Computed values

W₂NbB₂ in P4/mbm, tetragonal by HSE06 -> unit cell volume 117.4 Å³, number of atoms in the cell 10, volume per atom 11.74 Å³
gadolinium orthoaluminate (GdAlO₃) in P3m1, trigonal by r2SCAN+rVV10 -> unit cell volume 61.37 Å³, number of atoms in the cell 5
Ti4Si2CN in P-3m1 by HSE12s -> unit cell volume 98.24 Å³, number of formula units Z 1
NaGaTe2 in I4/mcm by BEEF-vdW -> unit cell volume (Z = 4) 481.9 Å³
TbTiVN4 in Cmc21 by r2SCAN -> unit cell volume 300.7 Å³, number of atoms in the cell 28
Mn3N in P-4m2 by r2SCAN -> unit cell volume (4 atoms) 60.96 Å³, volume per atom 15.24 Å³
K2Rb2CdP2 in R3m by PET-OMat-S (machine-learned potential) -> unit cell volume (hexagonal axes, Z = 3) 825.6 Å³
Fe2Rh2Ga in R-3m by r2SCAN -> unit cell volume (hexagonal axes) 198.8 Å³, number of formula units Z 3
zinc telluride (ZnTe) by r2SCAN+rVV10 -> unit cell volume 225.9 Å³, number of atoms in the cell 8, volume per atom 28.24 Å³
CsPdO₆I in P312, trigonal by PBEsol -> unit cell volume (Z = 1) 156.4 Å³, volume per atom 17.38 Å³
zirconium titanate (ZrTiO₄) in Cmmm, orthorhombic by optB88-vdW -> unit cell volume (12 atoms) 141.9 Å³
Be₂ZnCd₃SSe₅ in P3m1, trigonal by PBE -> unit cell volume 284.6 Å³, number of formula units Z 1
zinc-blende HgSe in F-43m by HSE06+D3 -> unit cell volume (8 atoms) 225.5 Å³
bismuth metasilicate (Bi₂SiO₅) in Cmc2₁, orthorhombic by PBE -> unit cell volume (32 atoms) 466.2 Å³, volume per atom 14.57 Å³
Sr₃SnGe₂F₁₈ in R32, rhombohedral by GAM -> unit cell volume (hexagonal axes) 1181 Å³, number of atoms in the cell 72
TaCrAl₆ in P4/mmm, tetragonal by TM -> unit cell volume (8 atoms) 118.2 Å³, volume per atom 14.78 Å³
MnNi₃H₂ in P4/mmm, tetragonal by r2SCAN -> unit cell volume 49.32 Å³, number of formula units Z 1
Ra8HfTi7O24 in I4mm by r2SCAN -> unit cell volume 1117 Å³, number of formula units Z 2
FeNi₇N in Pmma, orthorhombic by r2SCAN -> unit cell volume (18 atoms) 186.8 Å³, volume per atom 10.38 Å³
boron antimonide (BSb) in R3̄m, rhombohedral by PET-OMat-S (machine-learned potential) -> unit cell volume (hexagonal axes, Z = 6) 226.1 Å³, volume per atom 18.84 Å³
antifluorite dirubidium telluride in Fm3̄m, cubic by PET-MAD-S 1.6 (machine-learned potential) -> unit cell volume 618.6 Å³, number of formula units Z 4
Ti₄RhPd in P4/mmm, tetragonal by PET-OMat-S (machine-learned potential) -> unit cell volume 94.80 Å³, number of formula units Z 1
C in Fd-3m by PBEsol -> unit cell volume (8 atoms) 44.88 Å³, volume per atom 5.611 Å³
Sr₂TeSe₂ in I4/mmm, tetragonal by MACE-MPA-0 (machine-learned potential) -> unit cell volume (Z = 2) 313.9 Å³